Calculated properties

DFT-PBEsol predicts that TaAg2LiSe4 (C2, monoclinic) has a unit cell volume of 810.2 Å³, a number of atoms in the cell of 32 and a volume per atom of 25.32 Å³.

r2SCAN+rVV10 predicts that PbSe2 (C2/m, monoclinic) has a unit cell volume (12 atoms) of 359.8 Å³.

DFT-r2SCAN gives Zr2Sc2Ba4O11 (P4/mmm, tetragonal) a conventional cell volume (19 atoms) of 290.3 Å³.

rVV10 predicts that Fe2Mn3Ge3 (Fmmm, orthorhombic) has a unit cell volume of 385.8 Å³ and a number of atoms in the cell of 32.

DFT-r2SCAN predicts that Ge2WN4 (P63/mmc) has a volume of the unit cell (Z = 2) of 160.4 Å³.

DFT-r2SCAN gives RhAsS (Pmn2_1, orthorhombic) a unit cell volume (Z = 2) of 100.9 Å³.

DFT-r2SCAN predicts that SnTi2BaO6 (P4/mmm, tetragonal) has a cell volume of 124.1 Å³ and a number of formula units Z of 1.

DFT-r2SCAN predicts that FeCr17Si36 (P4/mmm, tetragonal) has a volume of the unit cell of 626.9 Å³ and a number of atoms in the cell of 54.

r2SCAN+U+rVV10 predicts that Fe3(OH)9·H2O (R3, rhombohedral) has a unit cell volume (hexagonal axes) of 1866 Å³, a number of atoms in the cell of 216 and a volume per atom of 8.640 Å³.

rev-vdW-DF2 predicts that rhombohedral graphite (C) (R-3m, rhombohedral) has a conventional cell volume (hexagonal axes, 6 atoms) of 52.51 Å³.

DFT-r2SCAN predicts that Au2As3 (C2/m, monoclinic) has a conventional cell volume of 450.0 Å³ and a number of formula units Z of 4.

DFT-HSE06 predicts that LaSrO2Br (Cmcm, orthorhombic) has a cell volume V (20 atoms) of 463.8 Å³.

DFT (LDA) gives WVN2 (Pmm2, orthorhombic) a volume of the conventional unit cell of 36.33 Å³ and a number of formula units Z of 1.

r2SCAN+rVV10 predicts that HgBaSe2 (Pa-3, cubic) has a volume of the unit cell of 521.8 Å³, a number of atoms in the cell of 16 and a volume per atom of 32.61 Å³.

r2SCAN+U gives tavorite-type LiFePO4F a unit cell volume of 173.9 Å³, a number of formula units Z of 2 and a volume per atom of 10.87 Å³.

DFT-r2SCAN gives RhAcPO (P4/nmm, tetragonal) a conventional cell volume (Z = 2) of 149.8 Å³.